Within r2SCAN, CeUN2H in P4/nmm is found to have a Ce atomic magnetic moment μ(Ce) of 0.76 μB and a U atomic magnetic moment μ(U) of 1.31 μB.